Y₂Rh₄AlGa₃ (Amm2, orthorhombic); PET-MAD-S 1.6 (machine-learned potential); conventional cell volume: 351.3 Å³; number of formula units Z: 2
TiV3In2Si2 (P3m1); r²SCAN; conventional cell volume: 138.5 Å³; number of formula units Z: 1
PbSiGe₂ (Pmm2, orthorhombic); PET-MAD-S 1.6 (machine-learned potential); conventional cell volume: 106.2 Å³; number of atoms in the cell: 4
YRu₂B₂ (I4/mmm, tetragonal); MS1; conventional cell volume (10 atoms): 147.2 Å³
Fe₂ZnC (R3m, rhombohedral); r²SCAN; conventional cell volume (hexagonal axes, Z = 3): 125.8 Å³
CdSn₃O₄ (P4mm, tetragonal); LDA; conventional cell volume: 134.5 Å³; number of atoms in the cell: 8
ordered HgSe₀.₁₂₅Te₀.₈₇₅ (Fmm2, orthorhombic); GGA-PBEsol; conventional cell volume: 2175 Å³; number of atoms in the cell: 64
ScIn₃S₆ (R3̄, rhombohedral); GGA-PBEsol; conventional cell volume (hexagonal axes, Z = 6): 1295 Å³; volume per atom: 21.59 Å³
LiCuSiS₃ (P2₁, monoclinic); r2SCAN+rVV10; conventional cell volume (12 atoms): 218.0 Å³
CdZnAsBr (R3m, rhombohedral); PBEsol+D3; conventional cell volume (hexagonal axes, Z = 3): 311.7 Å³
BaGa4Se7 (Pc); r²SCAN; conventional cell volume (24 atoms): 646.1 Å³
Ta₂ReSe₆ (Cm, monoclinic); optB88-vdW; conventional cell volume (18 atoms): 392.2 Å³
Mg2Y2CuAu3 (I4mm); GGA-PBEsol; conventional cell volume: 311.2 Å³; number of atoms in the cell: 16
Tl3TaS2 (P-6m2); r2SCAN+rVV10; conventional cell volume: 283.4 Å³; number of formula units Z: 2
Ga4Al3As7 (P1); SevenNet-0+D3(BJ) (machine-learned potential); conventional cell volume (Z = 1): 319.7 Å³
Ba2VS4 (P21/m); r2SCAN+rVV10; conventional cell volume (14 atoms): 378.6 Å³; volume per atom: 27.04 Å³
tetragonal BaTiO₃ (P4mm, tetragonal); RPBE; conventional cell volume: 69.76 Å³; number of atoms in the cell: 5
ordered AgI₀.₅Br₀.₅ (P4/mmm, tetragonal); r2SCAN+rVV10; conventional cell volume: 103.3 Å³; number of atoms in the cell: 4
YCoAsO (P4/nmm, tetragonal); r²SCAN; conventional cell volume: 122.4 Å³; number of atoms in the cell: 8
SrScCuTe3 (Cmcm); PET-OMAD-S (machine-learned potential); conventional cell volume: 641.4 Å³; number of atoms in the cell: 24
LiCeI₄ (P2/m, monoclinic); r2SCAN+rVV10; conventional cell volume (Z = 1): 232.4 Å³; volume per atom: 38.73 Å³
Y₂O₂Te (C2/c, monoclinic); HSE; conventional cell volume: 386.6 Å³; number of atoms in the cell: 20; volume per atom: 19.33 Å³
IrRhCoCu (P3m1, trigonal); GGA-PBEsol; conventional cell volume (Z = 1): 50.90 Å³
Hf2Re3Os (P63/mmc); r²SCAN; conventional cell volume (12 atoms): 203.2 Å³